SCAN run on Rb₂AlH₅ (space group P4/mmm) finished: volume of the conventional unit cell (8 atoms) = 136.9 Å³, volume per atom = 17.11 Å³
rev-vdW-DF2 run on Pb₂Sc₂S₃Po₂ (space group P3̄m1) finished: volume of the conventional unit cell (9 atoms) = 240.0 Å³
r2SCAN meta-GGA run on WReB (space group Fmmm) finished: volume of the conventional unit cell (24 atoms) = 284.6 Å³, volume per atom = 11.86 Å³
r2SCAN meta-GGA run on Ba₂CeZrO₆ (space group R3̄) finished: volume of the conventional unit cell (hexagonal axes) = 480.3 Å³, number of atoms in the cell = 30
r2SCAN+rVV10 run on CS2 (space group P42/mnm) finished: volume of the conventional unit cell = 156.8 Å³, number of atoms in the cell = 6
GGA-PBEsol run on NaHP2O6 (space group R32) finished: volume of the conventional unit cell (hexagonal axes, Z = 3) = 220.1 Å³
r2SCAN meta-GGA run on RbKFe2O4 (space group F-43m) finished: volume of the conventional unit cell (32 atoms) = 595.2 Å³, volume per atom = 18.60 Å³
r2SCAN meta-GGA run on NiAlSi (space group P3m1) finished: volume of the conventional unit cell (Z = 3) = 123.9 Å³
PBE0 run on CuFeO3 (space group R-3) finished: volume of the conventional unit cell (hexagonal axes, 30 atoms) = 290.4 Å³, volume per atom = 9.680 Å³
DFT-LDA run on CeB₆ (space group Pm3̄m) finished: volume of the conventional unit cell = 66.78 Å³, number of formula units Z = 1
GGA-PBEsol run on GaVO₄ (space group C2/m) finished: volume of the conventional unit cell (72 atoms) = 818.6 Å³, volume per atom = 11.37 Å³
TM run on NiSn (space group P6/mmm) finished: volume of the conventional unit cell (Z = 3) = 100.4 Å³
MACE-MPA-0 (machine-learned potential) run on CaCu5-type YCo₅ finished: volume of the conventional unit cell = 82.99 Å³, number of formula units Z = 1, volume per atom = 13.83 Å³
PET-OMat-S (machine-learned potential) run on Cr2CN (space group Pmma) finished: volume of the conventional unit cell = 66.13 Å³, number of formula units Z = 2
HSE06 hybrid DFT run on NaCuTe (space group P4/nmm) finished: volume of the conventional unit cell = 137.8 Å³, number of atoms in the cell = 6
PET-OMat-S (machine-learned potential) run on Mg₂ZnCd₃Se₆ (space group P1) finished: volume of the conventional unit cell (12 atoms) = 333.3 Å³, volume per atom = 27.77 Å³
PBEsol+D3 run on CdSnO₂ (space group P4mm) finished: volume of the conventional unit cell = 64.56 Å³, number of atoms in the cell = 4
vdW-DF2 run on B1 PbSe finished: volume of the conventional unit cell = 266.9 Å³, number of atoms in the cell = 8
HISS run on PbGe2Si2 (space group R3m) finished: volume of the conventional unit cell (hexagonal axes) = 727.8 Å³, number of formula units Z = 6, volume per atom = 24.26 Å³
rev-vdW-DF2 run on SbSCl (space group Pnma) finished: volume of the conventional unit cell = 300.2 Å³, number of atoms in the cell = 12
PET-MAD-S 1.6 (machine-learned potential) run on Ba₃Se₂Po (space group P3̄m1) finished: volume of the conventional unit cell (6 atoms) = 235.8 Å³
HSE06 hybrid DFT run on LaNi₃PtIn₆ (space group Amm2) finished: volume of the conventional unit cell = 425.4 Å³, number of atoms in the cell = 22
mBEEF run on Ru₂CuAl₃ (space group Cmmm) finished: volume of the conventional unit cell (12 atoms) = 155.2 Å³
r2SCAN meta-GGA run on In2GeO (space group Fdd2) finished: volume of the conventional unit cell (32 atoms) = 696.8 Å³
HSE06 hybrid DFT run on Ca₂AlGaO₅ (space group Cm) finished: volume of the conventional unit cell (36 atoms) = 424.7 Å³
r2SCAN meta-GGA run on Sc₃CoGa₃Ge₂ (space group P6̄2m) finished: volume of the conventional unit cell = 149.9 Å³, number of formula units Z = 1
r2SCAN meta-GGA run on LiTi₂Si₂ (space group P4/mbm) finished: volume of the conventional unit cell = 149.9 Å³, number of formula units Z = 2
r2SCAN meta-GGA run on Y₃AgN (space group Imma) finished: volume of the conventional unit cell (20 atoms) = 433.2 Å³
PET-OMAD-S (machine-learned potential) run on TiAgAl₆ (space group P4/mmm) finished: volume of the conventional unit cell = 127.2 Å³, number of formula units Z = 1, volume per atom = 15.90 Å³
MACE-MPA-0 (machine-learned potential) run on InGaAl2Sb4 (space group Cm) finished: volume of the conventional unit cell = 500.7 Å³, number of formula units Z = 2, volume per atom = 31.30 Å³
r2SCAN meta-GGA run on K₄BeAsP (space group R3m) finished: volume of the conventional unit cell (hexagonal axes, Z = 3) = 698.9 Å³
HSE06 hybrid DFT run on Be₂Ge₂PAs₃ (space group C2) finished: volume of the conventional unit cell = 305.6 Å³, number of atoms in the cell = 16